First-principles data

r²SCAN run on Li3CaCrN3 (R-3, no. 148) finished: distance to the convex hull = 1 meV atom⁻¹, cohesive energy = 3.94 eV atom⁻¹, crystallographic density D_x = 2.98 g/cm^3
r²SCAN run on AlV4Se8 (F-43m, no. 216) finished: heat of formation = -1.0 eV atom⁻¹
r²SCAN run on Sc2Ni6B (R-3m, no. 166) finished: ε_2^inter(0.5 eV) = 58, ε_2^inter(0.75 eV) = 25, ε_2^inter(1 eV) = 31, ε_2^inter(1.25 eV) = 32, ε_2^inter(1.5 eV) = 32, ε_2^inter(2 eV) = 24
r2SCAN+rVV10 run on Rb3Ag2CdCl9 (P-3m1) finished: calculated E_gap = 0.0 eV
HSE run on delta-GeS2 (I41/acd), Sb on Ge's site finished: (+/0) thermodynamic transition level above the valence band edge = 1.86 eV, (+/0) thermodynamic transition level below the conduction band edge = 1.49 eV, (0/-) thermodynamic transition level above the valence band edge = 2.08 eV, (0/-) thermodynamic transition level below the conduction band edge = 1.28 eV
r2SCAN and r2SCAN+rVV10 run on LaCuMgTe3 (P2_1/m, no. 11) finished: ε_∞ = 9.38, ε_0 − ε_∞ = 9.22, refr. index = 3.06, refractive index anisotropy (Δn) = 0.300, sub-gap reflectivity R = 0.258, high-frequency polarizability α_∞ = 29.4 Å³ per formula unit
r2SCAN+rVV10 run on ordered Ba0.75Sr0.25Cl2 (I4/mmm, no. 139) finished: average volume per atom = 31 Å³ per atom
GGA-PBEsol run on La3Sb2S (P-3m1, no. 164) finished: average volume per atom = 30 Å³ per atom
r2SCAN+rVV10 run on GaCrS3 (P3c1, no. 158) finished: interlayer slip barrier per unit area = 0.44 meV/Å^2
r²SCAN run on Hf2AuZn6 (P-3m1, no. 164) finished: elastic tensor component C11 = 179 GPa, elastic tensor component C12 = 81.6 GPa, elastic tensor component C13 = 104 GPa, elastic tensor component C33 = 127 GPa, elastic tensor component C44 = 27.6 GPa, elastic tensor component C14 = 16.4 GPa
r²SCAN run on Mn3FeGe2 (Ibam) finished: shear modulus = 30 GPa, elastic modulus (E) = 81 GPa
r2SCAN+rVV10 run on TiWO4 (C2/m) finished: net magnetic moment μ = 0.0 μB/atom